Crystal; Symmetry; Functional; Result; measured
InAl₂N₂As; I4̄m2, #119; DFT-PBEsol; "ρ_calc 4.815 g/cc; mean NN distance 2.076 Å; lattice constant a 3.493 Å; cell parameter along the c axis 15.36 Å; avg. NN distance at the N site (4 neighbors) 2.076 Å"; -
Tl₂Cr₂O₇ (thallous dichromate); P1̄, #2; r2SCAN+rVV10; "ρ_calc 5.92 g/cc; E_coh per atom 4.57 eV atom⁻¹"; density 5.5 g/cm³
CdClF; P4/nmm, #129; rev-vdW-DF2; "ρ_calc 5.73 g/cc; E_hull (compound itself excluded from the hull) 77 meV per atom"; -
RbFeO₂ (rubidium ferrite); Ima2, #46; r2SCAN+U+rVV10; ρ_calc 4.30 g/cc; -
CaRh6As3Te; P-6m2; DFT-PBEsol; "ρ_calc 9.53 g/cc; density of states at the Fermi level 0.55 per eV per atom"; -
RbAu₃Sn₂; P1̄, #2; DFT-r2SCAN; "ρ_calc 8.75 g/cc; E_coh per atom 3.15 eV atom⁻¹; density of states at the Fermi level 0.34 per eV per atom"; -
Ba₃Lu₄O₉; R32, #155; DFT-r2SCAN; "ρ_calc 8.06 g/cc; E_hull (compound itself excluded from the hull) 8 meV per atom; E_coh per atom 6.54 eV atom⁻¹"; -
FeIrF6; R-3; DFT-r2SCAN; "ρ_calc 6.08 g/cc; E_hull (compound itself excluded from the hull) 5 meV per atom; E_coh per atom 4.21 eV atom⁻¹"; -
TiWP₂; Imm2, #44; DFT-r2SCAN; "ρ_calc 8.29 g/cc; E_hull (compound itself excluded from the hull) -9 meV per atom; E_coh per atom 5.74 eV atom⁻¹; density of states at the Fermi level 0.08 per eV per atom"; -
Sc₂TcIn; P4/mmm, #123; DFT-r2SCAN; "ρ_calc 6.42 g/cc; E_hull (compound itself excluded from the hull) 7 meV per atom; E_coh per atom 4.63 eV atom⁻¹; density of states at the Fermi level 0.66 per eV per atom"; -
RhTeI; P3m1; r2SCAN+rVV10; "ρ_calc 7.13 g/cc; E_hull (compound itself excluded from the hull) 25 meV per atom; E_coh per atom 3.65 eV atom⁻¹"; -
Ba₂LaAlO₅; Fmmm, #69; DFT-r2SCAN; "ρ_calc 6.07 g/cc; E_coh per atom 6.11 eV atom⁻¹"; -
MgF₂ (magnesium difluoride); Pnma, #62; DFT-PBE; "ρ_calc 2.77 g/cc; E_hull (compound itself excluded from the hull) 45 meV per atom; E_coh per atom 4.75 eV atom⁻¹"; "MgF2 (P42/mnm): cohesive energy 352 kcal/mol; MgF2 (tetragonal, P42/mnm): density 3.13 g/cm³"
BaTi₂P₂O; P4/mmm, #123; DFT-r2SCAN; "ρ_calc 4.53 g/cc; E_hull (compound itself excluded from the hull) 49 meV per atom; E_coh per atom 5.35 eV atom⁻¹; density of states at the Fermi level 0.28 per eV per atom"; -
Ba₃GeO; R3̄c, #167; DFT-r2SCAN; "ρ_calc 5.37 g/cc; E_hull (compound itself excluded from the hull) -25 meV per atom; E_coh per atom 4.08 eV atom⁻¹"; -
AgCuF₃; Imma, #74; DFT-r2SCAN; "ρ_calc 6.25 g/cc; E_coh per atom 3.43 eV atom⁻¹; density of states at the Fermi level 0.214 per eV per atom"; -
Rb2NaRhF6; Fm-3m; r2SCAN+rVV10; "ρ_calc 4.60 g/cc; E_hull (compound itself excluded from the hull) -78 meV per atom; E_coh per atom 4.09 eV atom⁻¹"; density 4.42 g/cm³ (elpasolite, powder)
Li₂CaPt₂; I4/mmm, #139; DFT-r2SCAN; "ρ_calc 8.16 g/cc; E_coh per atom 3.92 eV atom⁻¹; density of states at the Fermi level 0.16 per eV per atom"; -
Cu₃Ir₄O₁₂; Im3̄, #204; DFT-r2SCAN; "ρ_calc 9.55 g/cc; E_coh per atom 4.70 eV atom⁻¹; density of states at the Fermi level 0.69 per eV per atom"; -
double perovskite tricalcium tungstate; -; DFT-r2SCAN; "ρ_calc 5.17 g/cc; E_hull (compound itself excluded from the hull) 8 meV per atom; E_coh per atom 6.19 eV atom⁻¹"; -
PaIr₂B₂C; I4/mmm, #139; DFT-r2SCAN; "ρ_calc 14.38 g/cc; E_hull (compound itself excluded from the hull) -34 meV per atom; E_coh per atom 7.42 eV atom⁻¹; density of states at the Fermi level 0.50 per eV per atom"; -
AlYO₃; P3m1, #156; DFT-PBEsol; "ρ_calc 4.606 g/cc; mean NN distance 1.964 Å; lattice constant a 3.316 Å; cell parameter along the c axis 6.203 Å; avg. NN distance at the Al site (7 neighbors) 2.316 Å"; AlYO3 (perovskite, Pnma): density 5.35 g/cm³ (from unit-cell volume)
Cs₂Mn₃Cl₁₂; P4̄m2, #115; DFT-PBE; "ρ_calc 2.61 g/cc; E_hull (compound itself excluded from the hull) 100 meV per atom; E_coh per atom 2.96 eV atom⁻¹; density of states at the Fermi level 0.21 per eV per atom"; -
Li₃GdH₆; R3̄, #148; r2SCAN+rVV10; "ρ_calc 2.83 g/cc; E_hull (compound itself excluded from the hull) 260 meV per atom; E_coh per atom 2.62 eV atom⁻¹"; -